First-principles data

Crystal	Symmetry	Method	Result
Cs2 Mn1 Sn1 Te4	Fddd	r2SCAN+rVV10	rms displacement of Sn along the a axis at 298 K 0.133 Å; rms displacement of Sn along the b axis at 298 K 0.158 Å; rms thermal displacement of Sn atoms parallel to c at 298 K 0.154 Å; rms displacement of Te along the a axis at 298 K 0.151 Å; rms displacement of Te along the b axis at 298 K 0.187 Å; rms thermal displacement of Te atoms parallel to c at 298 K 0.167 Å
FeTi2O2(PO4)2	P21/c	r2SCAN+U	rms displacement of Fe along the a axis at 298 K 0.089 Å; rms displacement of Fe along the b axis at 298 K 0.075 Å; rms thermal displacement of Fe atoms parallel to c at 298 K 0.086 Å; rms displacement of Ti along the a axis at 298 K 0.075 Å; rms displacement of Ti along the b axis at 298 K 0.071 Å; rms thermal displacement of Ti atoms parallel to c at 298 K 0.074 Å
Ge1 O3 Sr1	P2₁2₁2₁	r²SCAN	rms displacement of Sr along the a axis at 298 K 0.096 Å; rms displacement of Sr along the b axis at 298 K 0.105 Å; rms thermal displacement of Sr atoms parallel to c at 298 K 0.097 Å; rms displacement of Ge along the a axis at 298 K 0.086 Å; rms displacement of Ge along the b axis at 298 K 0.083 Å; rms thermal displacement of Ge atoms parallel to c at 298 K 0.081 Å
Ga1 Rh1 Y1	Pnma	r²SCAN	rms displacement of Ga along the a axis at 298 K 0.107 Å; rms displacement of Ga along the b axis at 298 K 0.094 Å; rms thermal displacement of Ga atoms parallel to c at 298 K 0.085 Å
Ga2 Ge1 Mg1 O6	C2/c	r²SCAN	rms displacement of Mg along the a axis at 298 K 0.136 Å; rms displacement of Mg along the b axis at 298 K 0.091 Å; rms thermal displacement of Mg atoms parallel to c at 298 K 0.076 Å; rms displacement of Ga along the a axis at 298 K 0.075 Å; rms displacement of Ga along the b axis at 298 K 0.074 Å; rms thermal displacement of Ga atoms parallel to c at 298 K 0.073 Å
Al1 N1 O1 Zn1	Pca2₁	r²SCAN	rms displacement of O along the a axis at 298 K 0.072 Å; rms displacement of O along the b axis at 298 K 0.065 Å; rms thermal displacement of O atoms parallel to c at 298 K 0.076 Å; rms displacement of N along the a axis at 298 K 0.063 Å; rms displacement of N along the b axis at 298 K 0.067 Å; rms thermal displacement of N atoms parallel to c at 298 K 0.063 Å
Al2 Mg3 N4	C2/c	r²SCAN	rms displacement of N along the a axis at 298 K 0.072 Å; rms displacement of N along the b axis at 298 K 0.063 Å; rms thermal displacement of N atoms parallel to c at 298 K 0.067 Å
Cu2 Ga1 Mn1 Te4	I4̄2m	r2SCAN+rVV10	rms thermal displacement of Te atoms parallel to c at 298 K 0.116 Å; √⟨u_⊥c²⟩ of Te at 298 K 0.117 Å
Cs1 Ge4 Li12 Na3 O16	I4/m	r²SCAN	rms thermal displacement of Ge atoms parallel to c at 298 K 0.075 Å; √⟨u_⊥c²⟩ of Ge at 298 K 0.074 Å; rms thermal displacement of O atoms parallel to c at 298 K 0.094 Å; √⟨u_⊥c²⟩ of O at 298 K 0.103 Å
Bi3InMo2O12	C2/c	r²SCAN	rms displacement of Bi along the a axis at 298 K 0.085 Å; rms displacement of Bi along the b axis at 298 K 0.088 Å; rms thermal displacement of Bi atoms parallel to c at 298 K 0.087 Å; rms displacement of In along the a axis at 298 K 0.080 Å; rms displacement of In along the b axis at 298 K 0.088 Å; rms thermal displacement of In atoms parallel to c at 298 K 0.069 Å
F6 In1 Pd1	P1̄	r²SCAN	rms displacement of F along the a axis at 298 K 0.122 Å; rms displacement of F along the b axis at 298 K 0.126 Å; rms thermal displacement of F atoms parallel to c at 298 K 0.133 Å
LiCoAsO4	Pnma	r2SCAN+U	rms displacement of As along the a axis at 298 K 0.070 Å; rms displacement of As along the b axis at 298 K 0.072 Å; rms thermal displacement of As atoms parallel to c at 298 K 0.064 Å; rms displacement of O along the a axis at 298 K 0.094 Å; rms displacement of O along the b axis at 298 K 0.094 Å; rms thermal displacement of O atoms parallel to c at 298 K 0.083 Å
CuCo3Sn2S8	Imm2	r²SCAN	rms displacement of Sn along the a axis at 298 K 0.085 Å; rms displacement of Sn along the b axis at 298 K 0.075 Å; rms thermal displacement of Sn atoms parallel to c at 298 K 0.078 Å; rms displacement of S along the a axis at 298 K 0.077 Å; rms displacement of S along the b axis at 298 K 0.080 Å; rms thermal displacement of S atoms parallel to c at 298 K 0.076 Å
Pd2 Si3 Y3	Cmcm	r²SCAN	rms displacement of Y along the a axis at 298 K 0.079 Å; rms displacement of Y along the b axis at 298 K 0.076 Å; rms thermal displacement of Y atoms parallel to c at 298 K 0.073 Å; rms displacement of Pd along the a axis at 298 K 0.076 Å; rms displacement of Pd along the b axis at 298 K 0.089 Å; rms thermal displacement of Pd atoms parallel to c at 298 K 0.101 Å
Hg3 S4 Tl2	C2/c	r2SCAN+rVV10	rms displacement of Tl along the a axis at 298 K 0.172 Å; rms displacement of Tl along the b axis at 298 K 0.171 Å; rms thermal displacement of Tl atoms parallel to c at 298 K 0.165 Å; rms displacement of Hg along the a axis at 298 K 0.168 Å; rms displacement of Hg along the b axis at 298 K 0.126 Å; rms thermal displacement of Hg atoms parallel to c at 298 K 0.161 Å
I1 Mn1 O2 Sr1	Cmcm	r2SCAN+U	rms displacement of O along the a axis at 298 K 0.080 Å; rms displacement of O along the b axis at 298 K 0.133 Å; rms thermal displacement of O atoms parallel to c at 298 K 0.078 Å; rms displacement of I along the a axis at 298 K 0.118 Å; rms displacement of I along the b axis at 298 K 0.127 Å; rms thermal displacement of I atoms parallel to c at 298 K 0.120 Å
O4 S1 Sr1	P2₁/c	r²SCAN	rms displacement of O along the a axis at 298 K 0.107 Å; rms displacement of O along the b axis at 298 K 0.114 Å; rms thermal displacement of O atoms parallel to c at 298 K 0.108 Å
BaInP	Pnma	r2SCAN+rVV10	rms displacement of Ba along the a axis at 298 K 0.101 Å; rms displacement of Ba along the b axis at 298 K 0.103 Å; rms thermal displacement of Ba atoms parallel to c at 298 K 0.105 Å; rms displacement of In along the a axis at 298 K 0.103 Å; rms displacement of In along the b axis at 298 K 0.102 Å; rms thermal displacement of In atoms parallel to c at 298 K 0.094 Å
warwickite MgGaO(BO₃)	-	r²SCAN	rms displacement of B along the a axis at 298 K 0.063 Å; rms displacement of B along the b axis at 298 K 0.071 Å; rms thermal displacement of B atoms parallel to c at 298 K 0.061 Å; rms displacement of O along the a axis at 298 K 0.066 Å; rms displacement of O along the b axis at 298 K 0.080 Å; rms thermal displacement of O atoms parallel to c at 298 K 0.067 Å
O2 S1 Se1 Sr2 Zn2	P3m1	r²SCAN	rms thermal displacement of Sr atoms parallel to c at 298 K 0.113 Å; √⟨u_⊥c²⟩ of Sr at 298 K 0.087 Å; rms thermal displacement of Zn atoms parallel to c at 298 K 0.093 Å; √⟨u_⊥c²⟩ of Zn at 298 K 0.109 Å; rms thermal displacement of O atoms parallel to c at 298 K 0.093 Å; √⟨u_⊥c²⟩ of O at 298 K 0.099 Å
Gd1 Rb1 S2	R3̄m	r2SCAN+rVV10	rms thermal displacement of Rb atoms parallel to c at 298 K 0.108 Å; √⟨u_⊥c²⟩ of Rb at 298 K 0.127 Å; rms thermal displacement of Gd atoms parallel to c at 298 K 0.094 Å; √⟨u_⊥c²⟩ of Gd at 298 K 0.078 Å; rms thermal displacement of S atoms parallel to c at 298 K 0.094 Å; √⟨u_⊥c²⟩ of S at 298 K 0.089 Å
Cr3 Ga1 Hf1 Se8	R3m	r²SCAN	rms thermal displacement of Ga atoms parallel to c at 298 K 0.088 Å; √⟨u_⊥c²⟩ of Ga at 298 K 0.090 Å; rms thermal displacement of Cr atoms parallel to c at 298 K 0.088 Å; √⟨u_⊥c²⟩ of Cr at 298 K 0.085 Å; rms thermal displacement of Hf atoms parallel to c at 298 K 0.082 Å; √⟨u_⊥c²⟩ of Hf at 298 K 0.099 Å
BaSi2O5	Pnma	r²SCAN	rms displacement of O along the a axis at 298 K 0.102 Å; rms displacement of O along the b axis at 298 K 0.104 Å; rms thermal displacement of O atoms parallel to c at 298 K 0.112 Å
Fe1 O6 Pt1 Sb1	P3̄1c	r2SCAN+U	rms thermal displacement of Fe atoms parallel to c at 298 K 0.065 Å; √⟨u_⊥c²⟩ of Fe at 298 K 0.064 Å; rms thermal displacement of Pt atoms parallel to c at 298 K 0.054 Å; √⟨u_⊥c²⟩ of Pt at 298 K 0.045 Å; rms thermal displacement of Sb atoms parallel to c at 298 K 0.060 Å; √⟨u_⊥c²⟩ of Sb at 298 K 0.049 Å